KLi<sub>2</sub>BaNb<sub>2</sub>As<sub>4</sub> (P-4m2, #115), double counting: fixed, bands: r2scan, kelvin: 600 | r2SCAN+DMFT at 600 K with a fixed double counting, paramagnetic | paramagnetic DMFT band gap: 0.0 eV | DMFT mass renormalization: 1.22 | DMFT-calculated electronic heat capacity coefficient per f.u.: 23.1 mJ/(mol K²) | maximum single-axis long-lived local moment of the paramagnetic phase from DMFT: 0.38 μB | maximum DMFT instantaneous local moment √⟨m_z²⟩: 1.77 μB
K<sub>2</sub>MnCr<sub>2</sub>S<sub>6</sub> (C2/m, #12), double counting: following, kelvin: 600 | r2SCAN+DMFT at 600 K, paramagnetic | paramagnetic DMFT band gap: 1.6 eV | maximum single-axis long-lived local moment of the paramagnetic phase from DMFT: 3.17 μB | maximum DMFT instantaneous local moment √⟨m_z²⟩: 3.38 μB
Zr<sub>6</sub>MnRu<sub>3</sub>Ga<sub>2</sub>O<sub>2</sub> (R-3m, #166), double counting: fixed, bands: r2scan, kelvin: 600 | r2SCAN+DMFT at 600 K with a fixed double counting, paramagnetic | paramagnetic DMFT band gap: 0.0 eV | instantaneous local moment from dynamical mean-field theory: 2.64 μB
Ti<sub>4</sub>Ni<sub>2</sub>C (Fd-3m, #227) | r2SCAN+DMFT at 600 K with a fixed double counting, paramagnetic | paramagnetic DMFT band gap: 0.0 eV | DMFT mass renormalization: 1.20 | DMFT-calculated electronic heat capacity coefficient per f.u.: 19.0 mJ/(mol K²) | maximum DMFT instantaneous local moment √⟨m_z²⟩: 1.63 μB | maximum single-axis long-lived local moment of the paramagnetic phase from DMFT: 0.13 μB
Sr6Ni (Pnma) | PBEsol+DMFT at 600 K with a fixed double counting, paramagnetic | paramagnetic DMFT band gap: 0.0 eV | DMFT mass renormalization: 1.00 | DMFT-calculated electronic heat capacity coefficient per f.u.: 8.7 mJ/(mol K²) | maximum DMFT instantaneous local moment √⟨m_z²⟩: 0.78 μB | maximum single-axis long-lived local moment of the paramagnetic phase from DMFT: 0.02 μB
Nb<sub>2</sub>Mo<sub>2</sub>Mn<sub>8</sub>InAlSn<sub>2</sub> (P4/mmm, #123), double counting: fixed, bands: r2scan, kelvin: 600 | r2SCAN+DMFT at 600 K with a fixed double counting, paramagnetic | paramagnetic DMFT band gap: 0.0 eV | maximum single-axis long-lived local moment of the paramagnetic phase from DMFT: 1.04 μB | maximum DMFT instantaneous local moment √⟨m_z²⟩: 2.26 μB
V<sub>7</sub>CrGa<sub>4</sub>N<sub>4</sub> (P6<sub>3</sub>mc, #186), double counting: following, bands: pbesol, kelvin: 600 | PBEsol+DMFT at 600 K, paramagnetic | paramagnetic DMFT band gap: 0.0 eV | DMFT mass renormalization: 1.41 | DMFT-calculated electronic heat capacity coefficient per f.u.: 42.5 mJ/(mol K²) | maximum single-axis long-lived local moment of the paramagnetic phase from DMFT: 0.85 μB | maximum DMFT instantaneous local moment √⟨m_z²⟩: 2.18 μB
Nb<sub>4</sub>Mn<sub>6</sub>AuGa (P-3m1, #164), double counting: fixed, bands: r2scan, kelvin: 600 | r2SCAN+DMFT at 600 K with a fixed double counting, paramagnetic | paramagnetic DMFT band gap: 0.0 eV | maximum single-axis long-lived local moment of the paramagnetic phase from DMFT: 1.09 μB | maximum DMFT instantaneous local moment √⟨m_z²⟩: 2.34 μB